hcp Mg (P6$_{3}$/mmc) | r2SCANh | conventional cell volume (2 atoms): 45.10 Å³
CoCu (P63/mmc) | EAM (force field) | cell volume V (Z = 2): 45.57 Å³
Pd3Ag2Sb (Cmmm) | PET-MAD-S 1.6 (machine-learned potential) | volume of the unit cell: 202.7 Å³ | number of atoms in the cell: 12
Al2S3 (R3m) | HSE06+D3 | volume of the conventional unit cell (hexagonal axes): 561.0 Å³ | number of formula units Z: 6
PdTi$_{15}$Sn$_{4}$O$_{40}$ (P$\bar{1}$) | r2SCANh | cell volume V (60 atoms): 640.8 Å³ | volume per atom: 10.68 Å³
ScRuSn$_{2}$ (Pbam) | r²SCAN | cell volume (48 atoms): 957.1 Å³
CaCu$_{2}$Si (P6$_{3}$/mmc) | r²SCAN | volume of the unit cell: 141.5 Å³ | number of atoms in the cell: 8
cubic BaFeO3 (Pm-3m) | r²SCAN | unit-cell volume (Z = 1): 61.21 Å³
V$_{2}$W (Fmmm) | PBEsol | unit-cell volume (12 atoms): 165.5 Å³ | volume per atom: 13.79 Å³
HfSiC2 (P3m1) | PBEsol | unit cell volume: 52.15 Å³ | number of atoms in the cell: 4
ordered In$_{0.25}$Ga$_{0.25}$Al$_{0.5}$P$_{0.75}$As$_{0.25}$ (Cm) | WC | volume of the conventional unit cell: 355.0 Å³ | number of atoms in the cell: 16
Ti2SiO6 (Pnma) | r²SCAN | unit cell volume: 392.0 Å³ | number of atoms in the cell: 36